Calculated properties

sanmartinite (ZnWO4) | r²SCAN | total magnetic moment 0.00 μB/formula unit
MnTe in Pnma | r2SCAN+rVV10 | total magnetic moment 0.00 μB/formula unit